Crystal & Symmetry & Functional & Result \\
\hline
SrRuSi$_3$ & I4mm, tetragonal & r2SCAN meta-GGA & E_above_hull 105 meV/atom; cohesive energy of the solid 4.87 eV atom⁻¹; DOS at E$_F$ 0.41 per eV per atom; band-structure Sommerfeld coefficient γ$_{band}$ 4.80 mJ/(mol K²); volumetric mass density 4.99 g/cm³ \\
Ni$_2$RhTe$_3$ & P2$_1$/m, monoclinic & r²SCAN+rVV10 & E_above_hull 75 meV/atom; cohesive energy of the solid 4.10 eV atom⁻¹; DOS at E$_F$ 0.69 per eV per atom; band-structure Sommerfeld coefficient γ$_{band}$ 9.72 mJ/(mol K²); volumetric mass density 7.87 g/cm³; ΔH$_f$ (incl. SOC) -0.231 eV atom⁻¹ \\
Ti$_5$Ni$_6$Al & Immm, orthorhombic & r2SCAN meta-GGA & E_above_hull 49 meV/atom; cohesive energy of the solid 5.01 eV atom⁻¹; DOS at E$_F$ 0.74 per eV per atom; band-structure Sommerfeld coefficient γ$_{band}$ 20.9 mJ/(mol K²); volumetric mass density 6.56 g/cm³ \\
LaCoC2 & Cc & r2SCAN meta-GGA & E_above_hull 0.0 meV/atom; cohesive energy of the solid 6.28 eV atom⁻¹; DOS at E$_F$ 0.08 per eV per atom; band-structure Sommerfeld coefficient γ$_{band}$ 0.80 mJ/(mol K²); volumetric mass density 6.82 g/cm³ \\